Computed values

CaZn in Cmcm
functional: DFT-r2SCAN
superconducting temperature at other mu star (0.10): 0.53 K
superconducting temperature at other mu star (0.16): 0.00 K

tetragonal Sc2CoAl4Si2 in I4/mmm
functional: DFT-r2SCAN
superconducting temperature at other mu star (0.10): 0.00 K
superconducting temperature at other mu star (0.16): 0.00 K

Lu3BC3 in Cmcm
functional: DFT-r2SCAN
superconducting temperature at other mu star (0.10): 0.00 K
superconducting temperature at other mu star (0.16): 0.00 K

rhombohedral Sn4As3 in R-3m
functional: PBEsol + SOC
superconducting temperature at other mu star (0.10): 1.1 K
superconducting temperature at other mu star (0.16): 0.24 K

orthorhombic Ti3GaN in Cmcm
functional: DFT-r2SCAN
superconducting temperature at other mu star (0.10): 0.76 K
superconducting temperature at other mu star (0.16): 0.00 K

tetragonal Sc3NiPd2 in P4/mmm
functional: DFT-r2SCAN
superconducting temperature at other mu star (0.10): 0.21 K
superconducting temperature at other mu star (0.16): 0.00 K

tetragonal MgPdPt4Sb in P4/mmm
functional: DFT-r2SCAN
superconducting temperature at other mu star (0.10): 0.00 K
superconducting temperature at other mu star (0.16): 0.00 K

CaCu5-type YCu5 in P6/mmm
functional: DFT-r2SCAN
superconducting temperature at other mu star (0.10): 0.00 K
superconducting temperature at other mu star (0.16): 0.00 K